DFT results

## InGaTiF6 (C2, #5)
r²SCAN with spin–orbit coupling results
spin-orbit-induced spin splitting in the valence band: 0.00 meV
conduction-band spin splitting: 5 meV

## AlSb15Br48 (Cm, #8)
HSE06+D3 results
mean atomic volume: 32.1 Å³ per atom

## c-BN(110) covered by Sc3Si5
r2SCAN results
specific interfacial energy: 3.02 J m-2

## In2S2BrI (Pmm2)
rVV10 results
average electron effective mass: 0.19 m0

## Cu2CdSnSe3S (Cm), Ni on Sn's site, in the growth that favours it most
r²SCAN with HSE06 band edges results
formation energy (E_F = E_g/2): 1.10 eV

## Cu4ZnIn (F-43m, #216)
r2SCAN results
mean atomic volume: 13.7 Å³ per atom

## cobalt monogermanide (Pnma, #62)
r²SCAN+U results
remark: without LO-TO splitting
highest optical phonon frequency at Γ: 283 cm^-1

## strontium thioaluminate (Fddd, #70), Sr self-interstitial
r²SCAN with HSE06 band edges results
remark: further charges may be stable
free-to-bound emission linewidth at 300 K (hole capture in charge state +1): 0.33 eV

## K2Na2HgAs2 (R-3m, #166)
PET-MAD-S 1.6 (machine-learned potential) results
C11: 30.80 GPa
C12: 8.47 GPa
C13: 10.41 GPa
C33: 41.25 GPa
C44: 0.18 GPa

## GeSb2Se4 (R3m), electrons
HSE06 with spin–orbit coupling results
thermopower at 300 K for a doping level of 1e+18 cm⁻³: -86 μV K⁻¹
thermopower at 300 K for a doping level of 1e+19 cm⁻³: -106 μV K⁻¹
thermopower at 300 K for a doping level of 1e+20 cm⁻³: -61 μV K⁻¹

## Sr2CrSbO6 (C2/m, #12)
r²SCAN+U results
bulk-to-shear modulus ratio: 2.43
longitudinal sound velocity v_L: 6.62 km/s
sound velocity v_T (shear mode): 3.41 km/s
average sound speed v_avg: 3.82 km/s
Debye temp.: 493 K
κ_min: 1.4 W/mK

## ordered Mo1.5W0.5N (Pmm2, #25), uniaxial [001] strain of +2%, laterally clamped
PBEsol results
minimum optical phonon frequency ω_min at the Γ point (imaginary modes negative): 128.0 cm^-1